Calculated properties

| crystal | symmetry | case | functional | result |
|---|---|---|---|---|
| U₃Fe₂Si₇ (uranium iron silicide) | Cmmm | - | r²SCAN | elastic constant (C44) 91.8 GPa; elastic constant (C55) 87.8 GPa; elastic constant (C66) 64.1 GPa |
| Sr₃BiP (strontium bismuth phosphide) | Pnma | at 300 K | r2SCAN+rVV10 | lattice thermal conductivity (a) 0.84 W/(m K); lattice thermal conductivity (b) 0.93 W/(m K); lattice thermal conductivity (c) 0.75 W/(m K) |
| MgSc2O | R3m | - | r²SCAN | lowest optical phonon at the zone centre (negative if imaginary) 114.0 cm⁻¹ |
| Tb₃WO₆(BO₃) | P6₃ | silicon on the boron site | r2SCAN with HSE06 band edges | unpaired electrons (charge +1) 0.00; unpaired electrons (charge 0) 1; unpaired electrons (charge -1) 0.00 |
| MnAsS₄ | C2/m | spins up-up-down | OFR2 | largest spin moment on one atom 2.506 μB; energy relative to the parallel start 36.85 meV per Mn atom |
| CdZnS₂ (cadmium zinc sulfide) | Pmn2₁ | on the lattice of CdZnSe2 | PBEsol+U | calculated band gap 1.08 eV |
| orthorhombic RbClO₄ | - | - | r²SCAN | isochoric specific heat at 298 K 0.554 J/(g K) |
| Sc-Ta-Fe compound ScTa₂Fe₃ | P4/mmm | - | EV93 | density of states within about 0.4 eV of the Fermi level 0.639 states/eV per atom; spin polarisation near the Fermi level 56.00 %; largest spin moment on one atom 1.044 μB |